Calculated properties

NbRhSn (F-43m) by DFT-r2SCAN (remark: signs depend on the cell's orientation) => piezoelectric strain tensor component d14 -11.8 pC/N